With DFT (r2SCAN), we obtain for Sc2Si2B (space group Cmmm) an E_form of -0.62 eV atom⁻¹.

Calculations on vanadium monoarsenide (space group No. 194) with DFT (r2SCAN) yield an E_form of -0.54 eV atom⁻¹.

With DFT (r2SCAN), we obtain for Mg3Cu2Sn3 (space group Amm2) an E_form of -0.12 eV atom⁻¹.

Calculations on chromium monoselenide (space group No. 131) with DFT (r2SCAN) yield an E_form of -0.57 eV atom⁻¹.

With DFT (PBE), we obtain for KBa (space group No. 187) an E_form of 0.09 eV atom⁻¹.

Calculations on Cu2MgTiO4 (space group No. 10) (treated as non-magnetic) with DFT (r2SCAN) yield an E_form of -2.19 eV atom⁻¹.

With rev-vdW-DF2, we obtain for CdBe2Br6 (space group Pmm2) an E_form of -0.93 eV atom⁻¹.

With r2SCAN+rVV10, we obtain for NaLaS2 (space group R-3m) an E_form of -2.09 eV atom⁻¹.

With DFT (r2SCAN), we obtain for Na4HgAs2 (space group No. 166) an E_form of -0.52 eV atom⁻¹.

Calculations on Gd3FeO6 (space group No. 36) with r2SCAN+U yield an E_form of -3.30 eV atom⁻¹.

Calculations on Cs2RuCl4F2 (space group No. 139) with r2SCAN+rVV10 yield an E_form of -1.95 eV atom⁻¹.

Calculations on LiY2FeO6 (space group No. 14) with DFT (PBE) yield an E_form of -2.53 eV atom⁻¹.